Calculated properties

## CrZrTaO6 (P42nm)
r²SCAN+U results
cell volume (18 atoms): 207.5 Å³

## Mo2Se8TaW (Cm)
GFN1-xTB (tight binding) results
cell volume (24 atoms): 457.7 Å³

## PaPo2 (P4/nmm)
r²SCAN+rVV10 results
cell volume (6 atoms): 198.6 Å³

## BeC2SiW (P3m1)
r2SCAN meta-GGA results
cell volume: 50.70 Å³
number of formula units Z: 1
volume per atom: 10.14 Å³

## Ag4P2Sr (R-3m)
DFT-LDA results
cell volume (hexagonal axes): 387.1 Å³
number of formula units Z: 3
volume per atom: 18.43 Å³

## MnO (manganese(II) oxide) (P321)
r²SCAN+U results
cell volume: 78.96 Å³
number of formula units Z: 3

## ordered PtAl0.25Ga0.75Ge (P-43m)
AM05 results
cell volume: 209.5 Å³
number of atoms in the cell: 12

## Rb2CmCl5 (Pnma)
r²SCAN+rVV10 results
cell volume: 920.3 Å³
number of atoms in the cell: 32

## B2 iron rhodium
DFT (PBEsol) results
cell volume: 26.10 Å³
number of formula units Z: 1
volume per atom: 13.05 Å³

## CaO4Rh2 (Pnma)
r²SCAN+rVV10 results
cell volume (28 atoms): 300.2 Å³

## SnP3 (tin triphosphide) (R-3m)
r²SCAN+rVV10 results
cell volume (hexagonal axes, Z = 6): 500.4 Å³

## Te4Ti2Zn (C2/m)
N12 results
cell volume (Z = 2): 322.4 Å³

## Fe3PdSb8 (P2/m)
r2SCAN meta-GGA results
cell volume: 256.9 Å³
number of formula units Z: 1

## Al2BaCu2Mg (P-3m1)
HSE06 hybrid DFT results
cell volume: 132.5 Å³
number of formula units Z: 1

## H2HfSSe (C2/m)
HSE06+D3(BJ) results
cell volume (Z = 4): 377.4 Å³

## AlIn2Se4 (P-42c)
DFT (PBEsol) results
cell volume (Z = 2): 387.8 Å³

## W2N (P-3m1)
DFT (PBEsol) results
cell volume: 36.08 Å³
number of formula units Z: 1

## Al2GaInZn (I4mm)
DFT (PBEsol) results
cell volume (10 atoms): 188.4 Å³

## Ag2InMg (Fm-3m)
DFT (PBE) results
cell volume (Z = 4): 309.1 Å³

## ClH2LuO2 (P2_1/m)
r²SCAN+rVV10 results
cell volume: 134.9 Å³
number of formula units Z: 2

## AgCl6Cs2Ga (Fm-3m)
PET-OMAD-S (machine-learned potential) results
cell volume (40 atoms): 1043 Å³

## In2Se2SnTe2 (I-4m2)
MACE-MPA-0 (machine-learned potential) results
cell volume: 421.9 Å³
number of atoms in the cell: 14
volume per atom: 30.13 Å³

## C3Fe7 (Pnma)
r²SCAN, at 300 K with vibrations results
cell volume: 369.6 Å³
number of formula units Z: 4
volume per atom: 9.240 Å³

## Ga3MgPt (I4mm)
AM05 results
cell volume (Z = 2): 174.8 Å³